Crystal  Space group  Functional  Remark  Total magnetic moment per formula unit [μB]
Rb2LiLu(BO3)2  P-3m1  DFT-HSE06  -  0.00
rhombohedral Hf6WO6N6  #148  DFT-r2SCAN  -  0.00
tetragonal CsLuGaF7 (cesium lutetium gallium fluoride)  #99  DFT-r2SCAN  -  0.00
Pt2GeO6  Pnnm  DFT-r2SCAN  -  0.00
rhombohedral HfTaCr2C4 (hafnium tantalum chromium carbide)  #166  HLE17  another spin order may be lower  4.59
cubic Ni20Zn2GaB6 (nickel zinc gallium boride)  #225  DFT-PBE  -  0.00
monoclinic BaLaBiFeO6  #8  r2SCAN+U  -  4.13
tetragonal Ba3V2O6 (barium vanadium oxide)  #139  DFT-PBEsol  another spin order may be lower  3.17
InFeB2O6  R-3  TASK  not the ground state  5.0
monoclinic Ac2MgSiN4  #11  r2SCAN+rVV10  -  0.00
tetragonal intermetallic MnPb2  #140  optPBE-vdW  not the ground state  3.04
SnNb2O7  Cm  DFT-r2SCAN  -  0.00